DFT results

formula	space group	functional	result
Mo3N	P-6m2	HSE06	cell volume (Z = 1) 51.50 Å³
Rb2TeBr4I2	C2/m	PBEsol	unit-cell volume 671.7 Å³; number of formula units Z 2; volume per atom 37.32 Å³
CuAgCd	I4mm	r2SCAN	cell volume (Z = 2) 97.34 Å³
OsPuB2	Pnma	r2SCAN	volume of the conventional unit cell 200.5 Å³; number of formula units Z 4; volume per atom 12.53 Å³
HgOS	R3	r2SCAN+rVV10	volume of the conventional unit cell (hexagonal axes) 703.1 Å³; number of atoms in the cell 36; volume per atom 19.53 Å³
GaIn16Sc15O48	R3	r2SCANh	volume of the conventional unit cell (hexagonal axes) 2892 Å³; number of formula units Z 3; volume per atom 12.05 Å³
AlInO3	Imma	PBEsol	unit cell volume (20 atoms) 201.2 Å³
GaSc3P4	Cm	PBEsol	unit cell volume (Z = 2) 384.6 Å³